Simulation summary

## tetragonal Y5CS4 [I4/m]
PBEsol results
G: 66 GPa
elastic modulus (E): 163 GPa

## monoclinic C14H15BrN2O [P21]
r2SCAN+rVV10 results
G: 5.0 GPa
elastic modulus (E): 13.0 GPa
Poisson's coefficient ν: 0.29
mass density: 1.58 g cm⁻³
bulk modulus −V(∂P/∂V): 10.1 GPa
A^U: 1.1

## rhombohedral Sc2SbS [R-3m]
r2SCAN+rVV10 results
G: 55 GPa
elastic modulus (E): 135 GPa

## orthorhombic La3GeSe2 [Immm]
r2SCAN+rVV10 results
G: 40.0 GPa
elastic modulus (E): 101 GPa
Poisson's coefficient ν: 0.26
mass density: 6.15 g cm⁻³
bulk modulus −V(∂P/∂V): 68.8 GPa
A^U: 1.5

## rhombohedral LiSnS2 [R-3m]
r2SCAN+rVV10 results
G: 34 GPa
elastic modulus (E): 84 GPa

## hexagonal Mg2RhSi [P63/mmc]
r2SCAN results
G: 66.7 GPa
elastic modulus (E): 164 GPa
Poisson's coefficient ν: 0.23
mass density: 4.47 g cm⁻³
bulk modulus −V(∂P/∂V): 92.5 GPa
A^U: 0.34

## orthorhombic MnIr3Zn2 [Cmmm]
r2SCAN results
G: 104 GPa
elastic modulus (E): 271 GPa
Poisson's coefficient ν: 0.31
mass density: 15.6 g cm⁻³
bulk modulus −V(∂P/∂V): 233 GPa
A^U: 0.80

## Cu2HfTe2Se [C2/m]
r2SCAN results
G: 23.9 GPa
elastic modulus (E): 60.7 GPa
Poisson's coefficient ν: 0.27
mass density: 7.31 g cm⁻³
bulk modulus −V(∂P/∂V): 41.7 GPa
A^U: 0.50

## cubic Co3Ge7 [Im-3m]
r2SCAN results
G: 78.4 GPa
elastic modulus (E): 198 GPa
Poisson's coefficient ν: 0.26
mass density: 7.90 g cm⁻³
bulk modulus −V(∂P/∂V): 139 GPa
A^U: 0.10

## triclinic C16H14ClNO3S [P1]
r2SCAN+rVV10 results
G: 4.6 GPa
elastic modulus (E): 12.3 GPa
Poisson's coefficient ν: 0.34
mass density: 1.57 g cm⁻³
bulk modulus −V(∂P/∂V): 11.9 GPa
A^U: 3.5

## orthorhombic SrCoSn2 [Cmcm]
r2SCAN results
G: 33.8 GPa
elastic modulus (E): 83.4 GPa
Poisson's coefficient ν: 0.24
mass density: 6.71 g cm⁻³
bulk modulus −V(∂P/∂V): 49.9 GPa
A^U: 0.63

## tetragonal NaAg4F5 [I4/m]
r2SCAN results
G: 14.1 GPa
elastic modulus (E): 39.6 GPa
Poisson's coefficient ν: 0.40
mass density: 6.66 g cm⁻³
bulk modulus −V(∂P/∂V): 63.3 GPa
A^U: 1.6